Q: What does r2SCAN meta-GGA give for Li3La2V4O12 (P4_2/mmc)?
A: The highest magnetic moment on any atom is 0.89 μB, the saturation magnetic polarisation J_s is 0.00 T, the abs((N_↑ − N_↓)/(N_↑ + N_↓)) at E_F is 0.00 % and the energy advantage of parallel spin alignment over the best alternative arrangement is -31 meV per magnetic atom.

Task: estimate the r²SCAN with HSE06 band edges result for a S vacancy (V_S) in Al4C2SeS (I-4) (remark: further charges may be stable).
Answer: ZPL (h⁺ capture at q = +1) 1.47 eV, lattice reorganization energy λ (h⁺ capture, initial q = +1) 0.56 eV, mean energy of the phonons coupled to hole capture by a centre of charge +1 41 meV, HR factor S, lower limit (h⁺ capture, charge state +1) 13.6, classical barrier height E_b for nonradiative h⁺ capture at q = +1 0.38 eV and luminescence band maximum for radiative capture of a hole by the defect with charge +1 0.91 eV